fcc elemental rhodium
functional: DFT-r2SCAN
cell volume V (4 atoms): 54.92 Å³

hexagonal AgCuAl$_{2}$ (P$\bar{6}$m2)
functional: DFT-r2SCAN
cell volume V: 59.44 Å³
number of formula units Z: 1

Ta2VC3 (Immm)
functional: DFT-PBEsol
cell volume V: 124.2 Å³
number of formula units Z: 2

trigonal GaSnSb (P$\bar{3}$m1)
functional: DFT-PBEsol
cell volume V: 185.6 Å³
number of formula units Z: 2
volume per atom: 30.93 Å³

monoclinic K$_{2}$AgAuSeS (Cm)
functional: DFT (LDA)
cell volume V (Z = 4): 583.1 Å³

tetragonal Mg$_{4}$Sb$_{2}$N (I4/mmm)
functional: DFT-r2SCAN
cell volume V: 270.6 Å³
number of formula units Z: 2

Cs (Fm-3m)
functional: vdW-DF3-opt2
cell volume V (4 atoms): 421.5 Å³
volume per atom: 105.4 Å³

orthorhombic Ni$_{4}$AuCuSn$_{2}$ (Amm2)
functional: DFT-r2SCAN
cell volume V: 220.4 Å³
number of atoms in the cell: 16

spinel CdY2Se4 (Fd-3m)
functional: CHGNet 0.3.0 (machine-learned potential)
cell volume V (Z = 8): 1653 Å³
volume per atom: 29.52 Å³

Sc4SbS3 (Pmm2)
functional: r²SCAN+D3(BJ)-ATM
cell volume V: 158.6 Å³
number of atoms in the cell: 8

orthorhombic ZrTa$_{2}$Ti$_{3}$Sn$_{3}$ (Amm2)
functional: DFT-PBEsol
cell volume V (Z = 2): 342.8 Å³
volume per atom: 19.04 Å³

orthorhombic LaSnSb$_{2}$ (C222$_{1}$)
functional: r²SCAN+rVV10
cell volume V: 475.5 Å³
number of atoms in the cell: 16

Ti5SnIn2O2 (I4/mmm)
functional: DFT-r2SCAN
cell volume V: 320.6 Å³
number of formula units Z: 2

tetragonal Au$_{3}$AsS$_{4}$ (I$\bar{4}$2m)
functional: DFT-r2SCAN
cell volume V (16 atoms): 354.2 Å³

orthorhombic GaBN$_{2}$ (Pmm2)
functional: DFT (LDA)
cell volume V: 87.13 Å³
number of formula units Z: 2
volume per atom: 10.89 Å³

Ge3Si3N8 (R3)
functional: DFT-PBEsol
cell volume V (hexagonal axes, 42 atoms): 443.0 Å³

1T-HfSe2 (P-3m1)
functional: vdW-DF2
cell volume V: 84.82 Å³
number of formula units Z: 1

NaCrTiO4 (Pnma)
functional: DFT-r2SCAN
cell volume V: 284.2 Å³
number of formula units Z: 4

tetragonal Sc$_{12}$AlSn$_{3}$ (P4/mmm)
functional: DFT-r2SCAN
cell volume V (16 atoms): 362.9 Å³

hexagonal Lu$_{5}$Ge$_{3}$ (P6$_{3}$/mcm)
functional: DFT-r2SCAN
cell volume V: 364.2 Å³
number of formula units Z: 2

trigonal CaBeAsH (P3m1)
functional: HSEsol
cell volume V: 56.66 Å³
number of atoms in the cell: 4
volume per atom: 14.17 Å³

rhombohedral InGaAl2O6 (#146)
functional: r²SCAN+D4
cell volume V (hexagonal axes): 290.6 Å³
number of formula units Z: 3

cubic beryllium telluride (BeTe) (F$\bar{4}$3m)
functional: DFT-r2SCAN
cell volume V: 181.0 Å³
number of atoms in the cell: 8
volume per atom: 22.63 Å³

cubic lead(II) zirconate
functional: SevenNet-l3i5 (machine-learned potential)
cell volume V: 74.61 Å³
number of formula units Z: 1

tetragonal MoCu$_{2}$Al (P4/mmm)
functional: DFT-PBE
cell volume V: 53.80 Å³
number of atoms in the cell: 4

Heusler MnCo$_{2}$Ge
functional: DFT (LDA)
cell volume V (Z = 4): 175.1 Å³

Hf2SnC MAX phase (P63/mmc)
functional: BLYP
cell volume V (Z = 2): 146.1 Å³

trigonal Ti$_{8}$Al$_{4}$CN$_{3}$ (P$\bar{3}$m1)
functional: PET-MAD-S 1.6 (machine-learned potential)
cell volume V (Z = 1): 213.6 Å³

rhombohedral CsRbBr$_{2}$Cl$_{4}$ (R$\bar{3}$m)
functional: DFT-r2SCAN
cell volume V (hexagonal axes): 772.2 Å³
number of atoms in the cell: 24

PtTe (R-3m)
functional: rev-vdW-DF2
cell volume V (hexagonal axes, 12 atoms): 277.8 Å³
volume per atom: 23.15 Å³

trigonal CoNiAl (P3m1)
functional: DFT-PBE
cell volume V: 35.69 Å³
number of formula units Z: 1

monoclinic YbHOSe (P2$_{1}$/m)
functional: DFT-r2SCAN
cell volume V: 126.2 Å³
number of formula units Z: 2
volume per atom: 15.78 Å³